DFT results

formula & symmetry & theory & N(EF) [per eV per atom] \\
\hline
Fe3Si & Fm-3m & DFT-r2SCAN & 0.69 \\